First-principles data

We ran DFT (r2SCAN) on calcium magnesium metasilicate in C2/c, monoclinic and found that its mean Ca Bader volume is 11.4 Å^3, its mean Mg Bader volume is 5.2 Å^3, its mean Si Bader volume is 2.8 Å^3 and its mean O Bader volume is 17.0 Å^3. When Sc3Al in Pm-3m is calculated with DFT (r2SCAN), the mean Sc Bader volume is 16.0 Å^3 and the mean Al Bader volume is 36.8 Å^3. We ran r2SCAN+rVV10 on RbCu3Se2 (rubidium copper selenide) in P-3m1, trigonal and found that its mean Rb Bader volume is 28.2 Å^3, its mean Cu Bader volume is 19.4 Å^3 and its mean Se Bader volume is 35.1 Å^3. When TiVGeC in P-3m1 is calculated with DFT (r2SCAN), the mean Ti Bader volume is 9.2 Å^3, the mean V Bader volume is 9.1 Å^3, the mean Ge Bader volume is 19.9 Å^3 and the mean C Bader volume is 11.9 Å^3. When FeTeSe in Pmn2_1, orthorhombic is calculated with DFT (r2SCAN), the mean Fe Bader volume is 12.4 Å^3, the mean Te Bader volume is 29.1 Å^3 and the mean Se Bader volume is 25.6 Å^3. When V2CS2 in R-3m, rhombohedral is calculated with r2SCAN+rVV10, the mean V Bader volume is 7.9 Å^3, the mean C Bader volume is 11.0 Å^3 and the mean S Bader volume is 20.9 Å^3. We ran DFT (r2SCAN) on Sr2Al2O5 (strontium aluminum oxide) in Ima2, orthorhombic and found that its mean Sr Bader volume is 15.4 Å^3, its mean Al Bader volume is 3.6 Å^3 and its mean O Bader volume is 14.8 Å^3. When InTa2Se4 in Imm2 is calculated with r2SCAN+rVV10, the mean In Bader volume is 29.1 Å^3, the mean Ta Bader volume is 14.3 Å^3 and the mean Se Bader volume is 27.2 Å^3. We ran DFT (r2SCAN) on the Sc-Hf-Ga compound Sc5HfGa6 in Immm, orthorhombic and found that its mean Sc Bader volume is 12.2 Å^3, its mean Hf Bader volume is 18.0 Å^3 and its mean Ga Bader volume is 23.9 Å^3. When La2Ir3PdGe4 (lanthanum iridium palladium germanide) in P-4m2, tetragonal is calculated with DFT (r2SCAN), the mean La Bader volume is 20.5 Å^3, the mean Ir Bader volume is 22.8 Å^3, the mean Pd Bader volume is 18.8 Å^3 and the mean Ge Bader volume is 15.3 Å^3. We ran DFT (r2SCAN) on Ca4Al6WO16 in I-43m and found that its mean Ca Bader volume is 13.9 Å^3, its mean Al Bader volume is 3.5 Å^3, its mean W Bader volume is 12.5 Å^3 and its mean O Bader volume is 20.0 Å^3. We ran r2SCAN+rVV10 on Cs5Pb2S4 (cesium lead sulfide) in C2/m, monoclinic and found that its mean Cs Bader volume is 39.5 Å^3, its mean Pb Bader volume is 34.3 Å^3 and its mean S Bader volume is 38.0 Å^3. We ran DFT (r2SCAN) on Ba8RhAg2Au in P2/m and found that its mean Ba Bader volume is 45.3 Å^3, its mean Rh Bader volume is 48.4 Å^3, its mean Ag Bader volume is 56.4 Å^3 and its mean Au Bader volume is 55.6 Å^3. We ran DFT (r2SCAN) on the Mg-Ag-In compound Mg5AgIn6 in Immm, orthorhombic and found that its mean Mg Bader volume is 7.9 Å^3, its mean Ag Bader volume is 25.1 Å^3 and its mean In Bader volume is 33.7 Å^3. We ran DFT (r2SCAN) on NbV2B (niobium vanadium boride) in Cmcm, orthorhombic and found that its mean Nb Bader volume is 15.5 Å^3, its mean V Bader volume is 11.3 Å^3 and its mean B Bader volume is 12.0 Å^3. We ran r2SCAN+rVV10 on Sr2PoBr2 in P-3m1, trigonal and found that its mean Sr Bader volume is 20.5 Å^3, its mean Po Bader volume is 57.5 Å^3 and its mean Br Bader volume is 39.1 Å^3. We ran r2SCAN+rVV10 on CsPaAt6 in R-3m, rhombohedral and found that its mean Cs Bader volume is 43.0 Å^3, its mean Pa Bader volume is 22.0 Å^3 and its mean At Bader volume is 56.7 Å^3. When Ag2InSe3 in Cc is calculated with r2SCAN+rVV10, the mean Ag Bader volume is 22.9 Å^3, the mean In Bader volume is 21.2 Å^3 and the mean Se Bader volume is 31.2 Å^3. We ran DFT (r2SCAN) on ordered Cd0.5Zn0.5S in R3m, rhombohedral and found that its mean Cd Bader volume is 19.8 Å^3, its mean Zn Bader volume is 13.9 Å^3 and its mean S Bader volume is 27.9 Å^3. We ran DFT (r2SCAN) on the Sr-Pd-Al compound SrPdAl2 in Cmcm, orthorhombic and found that its mean Sr Bader volume is 20.6 Å^3, its mean Pd Bader volume is 34.2 Å^3 and its mean Al Bader volume is 17.6 Å^3. We ran DFT (r2SCAN) on the Y-Mg-Zn compound YMg9Zn3 in C2/m, monoclinic and found that its mean Y Bader volume is 21.7 Å^3, its mean Mg Bader volume is 11.1 Å^3 and its mean Zn Bader volume is 47.0 Å^3. We ran DFT (r2SCAN) on BaAm2Si2S8 in Cc and found that its mean Ba Bader volume is 27.2 Å^3, its mean Am Bader volume is 20.9 Å^3, its mean Si Bader volume is 5.4 Å^3 and its mean S Bader volume is 30.4 Å^3. When Ba2AgZn3Al4 in P-4m2 is calculated with DFT (r2SCAN), the mean Ba Bader volume is 26.5 Å^3, the mean Ag Bader volume is 27.3 Å^3, the mean Zn Bader volume is 24.3 Å^3 and the mean Al Bader volume is 18.7 Å^3. When the Sc-Mg-Ag compound Sc5MgAg3 in P6_3/mcm, hexagonal is calculated with DFT (r2SCAN), the mean Sc Bader volume is 13.7 Å^3, the mean Mg Bader volume is 10.5 Å^3 and the mean Ag Bader volume is 36.7 Å^3. We ran r2SCAN+rVV10 on RbLuFeS3 (rubidium lutetium iron sulfide) in P2_1/m, monoclinic and found that its mean Rb Bader volume is 27.0 Å^3, its mean Lu Bader volume is 13.6 Å^3, its mean Fe Bader volume is 12.1 Å^3 and its mean S Bader volume is 31.0 Å^3. When C11H7AuIN in P-1, triclinic is calculated with r2SCAN+rVV10, the mean N Bader volume is 16.6 Å^3, the mean H Bader volume is 6.8 Å^3, the mean Au Bader volume is 30.2 Å^3, the mean C Bader volume is 10.9 Å^3 and the mean I Bader volume is 48.4 Å^3. We ran DFT (r2SCAN) on the Ba-Pt-Cu-In compound Ba2Pt4CuIn3 in P-4m2, tetragonal and found that its mean Ba Bader volume is 25.6 Å^3, its mean Pt Bader volume is 27.2 Å^3, its mean Cu Bader volume is 16.4 Å^3 and its mean In Bader volume is 19.4 Å^3. We ran DFT (r2SCAN) on La2Ni2Si in Immm and found that its mean La Bader volume is 22.4 Å^3, its mean Ni Bader volume is 17.1 Å^3 and its mean Si Bader volume is 20.9 Å^3. We ran DFT (r2SCAN) on CuFeSe4 (copper iron selenide) in P2_1/c, monoclinic and found that its mean Cu Bader volume is 12.5 Å^3, its mean Fe Bader volume is 11.4 Å^3 and its mean Se Bader volume is 22.9 Å^3. When NbMn in Pm-3m is calculated with DFT (r2SCAN), the mean Nb Bader volume is 14.2 Å^3 and the mean Mn Bader volume is 14.2 Å^3. When RbAg3GeS4 in P21/m is calculated with r2SCAN+rVV10, the mean Rb Bader volume is 30.2 Å^3, the mean Ag Bader volume is 21.2 Å^3, the mean Ge Bader volume is 12.5 Å^3 and the mean S Bader volume is 28.6 Å^3. When Hf3Zr3IrSb2 (hafnium zirconium iridium antimonide) in P-62m, hexagonal is calculated with DFT (r2SCAN), the mean Hf Bader volume is 17.1 Å^3, the mean Zr Bader volume is 17.6 Å^3, the mean Ir Bader volume is 28.4 Å^3 and the mean Sb Bader volume is 30.5 Å^3.